First-principles data

crystal, space group, case, functional, remark, formation energy [eV/atom], expt.
LaOBr, P4/nmm, -, r2SCAN meta-GGA, -, -3.29, -
Sr2In3, Fdd2, -, r2SCAN meta-GGA, -, -0.55, -
Mg2Ta2O7, P2_1/c, -, r2SCAN meta-GGA, -, -3.06, -
WMo2Ge2Si4, C2/m, -, r2SCAN meta-GGA, -, -0.26, -
Ca4CuIn12, Im-3m, -, r2SCAN meta-GGA, -, -0.38, -
Ca2Mg2AgAu3Zn2, C2, -, DFT (PBEsol), -, -0.47, -
ordered Zn0.5Cd0.5At2, P222_1, (2+2) SL, LAK, doubtful: it includes the strain energy of another functional's geometry, -0.86, -
Ba4Pt2Ga3, C2/m, -, r2SCAN meta-GGA, -, -0.64, -
Y2ZnAl3, P6_3/mmc, -, r2SCAN meta-GGA, -, -0.51, -
YCuSe2, C2/m, -, DFT-LDA, -, -1.26, -
Ni5Pt7, Pmm2, -, r2SCAN meta-GGA, -, -0.10, -
scheelite-type barium molybdate, -, -, vdW-DF2, -, -2.99, "formation enthalpy = -373.8 kcal/mol, or -2.702 eV/atom (298 K)"
Pb6S5Te, C2/m, -, r2SCAN meta-GGA, -, -0.64, -
FePd6Au5, Cmmm, -, SevenNet-0 (machine-learned potential), -, -0.08, -
SrAgO2, C2/m, -, r2SCAN meta-GGA, -, -1.65, -
Ba2Pd3AuSn4, P-4m2, -, r2SCAN meta-GGA, -, -0.72, -
LiAlSeS, Cc, -, r2SCAN meta-GGA, -, -1.36, -
SrPd2Au4, I4/mmm, -, PET-MAD-S 1.6 (machine-learned potential), -, -0.43, -
BaLaAu2, Pmn21, -, r2SCAN meta-GGA, -, -0.82, -
HfGeN2O, I4mm, -, RPA@r2SCAN, -, -1.18, -
Rb2BaNpSe4, P2/m, -, r2SCAN+rVV10, -, -1.77, -
Pb2MgZnSe4, Pmmm, -, HSE06 hybrid DFT, doubtful: it includes the strain energy of another functional's geometry, -0.63, -
SrPd3Au2, P6/mmm, -, WC, doubtful: it includes the strain energy of another functional's geometry, -0.47, -
La2GeCl2, R-3m, -, vdW-DF-C09, -, -1.87, -